Simulation summary

compound; symmetry; method; result
CaMg₃Pd₂; P6/mmm; r2SCAN; "ρ × λ (worst axis) 17.3 ×10⁻¹⁶ Ω m²; spin polarisation of the current 6 %"
Mg₃Ir₂Si₃; Pnma; r2SCAN; ρ × λ (worst axis) 60.5 ×10⁻¹⁶ Ω m²
NaLiRhCl₆; P3̄1c; r2SCAN; "ρ × λ (worst axis) 91.2 ×10⁻¹⁶ Ω m²; spin polarisation of the current -100 %"
Hf2CoNi; P4/mmm; r2SCAN; ρ × λ (worst axis) 15.7 ×10⁻¹⁶ Ω m²